First-principles data

LDA predicts that Al3Pt (space group Pm-3m) has a unit cell volume (4 atoms) of 58.18 Å³.